Calculated properties

Task: estimate the r2SCAN+U result for Ba2Fe10NiO22Sn2 (P-3m1, #164).
Answer: bulk/shear modulus ratio 2.15, longitudinal elastic wave velocity (vl) 6.51 km/s, shear sound velocity 3.49 km/s, average elastic wave velocity vm 3.89 km/s, Debye temperature TD 509 K and κ_min 1.4 W/(m·K)

Q: What does r2SCAN+rVV10 give for RhNb2O7 (P4/mbm) (remark: the magnetic order is undecided)?
A: The max. atomic moment is 0.51 μ_B, the Js is 0.00 T, the absolute spin polarisation at the Fermi level is 0.00 % and the energy gain of the FM state over the most stable alternative spin configuration is -1 meV per magnetic atom.

Task: estimate the HSE06 result for S on O's site in α-V2O5 (Pmmn) (site 4e at 0.25 0.1 0.49) (remark: further charges may be stable).
Answer: trap level Et − Ev (+4/0) 2.32 eV

Task: estimate the PBE result for Br2CuO2Sr2 (I4/mmm, #139).
Answer: calculated energy band gap 0.00 eV

In the lab, EuSe (Fm-3m) shows a formation enthalpy of -450.4 kJ/mol (298.15 K, derived from mean atomisation enthalpy, Knudsen effusion mass spectrometry).
Task: estimate the PBE result for rock-salt EuSe (Fm-3m).
Answer: ΔEf -2.04 eV atom⁻¹

Q: What does r²SCAN give for F30SeSr7Y6 (R-3, #148)?
A: The slope of Eg versus pressure is 44.7 meV/GPa, the calculated V(dE_g/dV) is -4.18 eV, the calculated aV (lowest direct gap) is -4.18 eV and the bulk modulus of elasticity is 93.6 GPa.

Task: estimate the r²SCAN result for Fe3GeZr2 (P63/mmc, #194).
Answer: percent change in lattice parameter a per 1% change in volume 0.31 and linear strain along c (%) per 1% increase in volume 0.38

Task: estimate the r²SCAN result for AlAuGaSc (Pmmm, #47).
Answer: calculated energy band gap 0.00 eV

Q: What does r2SCAN+rVV10 give for YZrGe2 (Cmcm)?
A: The mass density is 6.57 g/cm3, the energy above the convex hull of competing phases is 73 meV/atom, the cohesive energy (E_coh) is 5.50 eV atom⁻¹ and the density of states at the Fermi energy is 0.48 per eV per atom.

Q: What does HSE06@PBE give for the (11-20) surface of Li2HCl (R-3m) (8.3 Å film)?
A: The surface electron affinity is 1.42 eV.

Q: What does r²SCAN give for CdS2Zn (P-4m2, #115) (T = 300 K)?
A: The phonon thermal conductivity is 14 W/(m·K), the isotopically pure lattice thermal conductivity is 15 W/(m·K), the lattice thermal conductivity κL for 100 nm grains is 6.2 W/(m·K), the lattice thermal diffusivity is 8.3 mm²/s, the constant-volume heat capacity is 1.70 MJ/(m³ K) and the heat-capacity-weighted anharmonic phonon linewidth as a percentage of frequency is 1.1.

Q: What does r2SCANh give for Ba2H2S (P-3m1, #164)?
A: The calculated lowest direct bandgap is 3.396 eV.

Task: estimate the r²SCAN result for LaPb2PtSi (I4mm, #107).
Answer: mass density 10.41 g/cm3, mean nearest-neighbour distance 2.725 Å, a-axis length 4.787 Å, c lattice constant 10.80 Å and average distance from the Pb site to its 4 nearest neighbors 2.862 Å

Task: estimate the r²SCAN result for Ag2La2Rh (C2/m, #12).
Answer: free-carrier plasma energy without interband screening 2.84 eV, lowest principal unscreened plasma frequency 2.39 eV, lowest bulk plasmon energy 10.78 eV, −ε1/ε2 at 633 nm 0.03, solar absorptance αs (opaque) 45 % and luminous transmittance T_lum for a 10 nm thin film 30 %

Task: estimate the r2SCAN+rVV10 result for P63/mmc Ti(10-11) on Pnma CaSnO3(010).
Answer: closest atomic contact across the interface 1.90 Å and interfacial dipole energy 0.570 eV

Task: estimate the r²SCAN result for Cu4RuSc5 (P4/mmm, #123).
Answer: C11 170 GPa, C12 74.9 GPa, C13 75.7 GPa, C33 149 GPa, C44 49.2 GPa and C66 50.8 GPa